crystal  symmetry  functional  hole Fröhlich coupling constant  electron Fröhlich coupling constant
InGe2TaO8  I-4m2  DFT-r2SCAN  4.6  1.4
ZnSrBaP2  Cmc21  DFT-r2SCAN  0.85  0.80
hexagonal InGaO3  P63/mmc  DFT-r2SCAN  3.3  1.0